First-principles data

When monoclinic AuGeP [C2, no. 5] is calculated with HSE06 with spin–orbit coupling, the σ3/τ (undoped, 300 K) is 1e-05 ×10¹⁸ per Ω m s, the σ3/τ (undoped, 600 K) is 0.011 ×10¹⁸ per Ω m s and the σ3/τ (undoped, 900 K) is 0.18 ×10¹⁸ per Ω m s.
We ran DFT (r2SCAN) on WMnRhIr [Pmmm] and found that its heat of formation is -0.22 eV/atom.
When ScTi2InN [P4/mmm] is calculated with PBEsol+DMFT, the long-time d-shell moment in the paramagnet (maximum over sites) is 0.314 Bohr magnetons, the largest instantaneous d-shell magnetic moment is 1.621 Bohr magnetons and the quasi-particle mass in units of the bare band mass is 1.351.
When Li2GeTe3 [Imm2] is calculated with DFT (r2SCAN), the crystallographic density Dx is 4.273 g cm⁻³, the ⟨dNN⟩ is 2.624 angstrom, the cell parameter a is 4.292 angstrom, the unit-cell parameter b is 13.19 angstrom, the c-axis lattice parameter is 6.445 angstrom and the average Li-site bond length (4 nearest neighbors) is 2.745 angstrom.
We ran r2SCAN+U on orthorhombic manganese(II) orthogermanate [Pbam, no. 55] and found that its Ge–O nearest-neighbor distance is 1.87 angstrom and its Mn–O nearest-neighbor distance is 2.14 angstrom.
When orthorhombic BaSrAgCuO4 [Pmmm, no. 47] (+1.2% shear strain between [100] and [001]) is calculated with PET-MAD-S 1.6 (machine-learned potential), the strain energy per atom is 0.228 meV/atom and the shear stress is 0.433 GPa.
We ran DFT (r2SCAN) on orthorhombic LaRhPd4 [Cmmm, no. 65] and found that its width of the hyperbolic region is 0.00 eV and its mean interband ε″ (800–2500 nm) is 36.
We ran PET-OMAD-S (machine-learned potential) on cubic TiNbVW [F-43m, no. 216] (-1.5% biaxial strain in the (001) plane) and found that its lowest zone-center optical phonon frequency (negative if imaginary) is 147.1 cm^-1.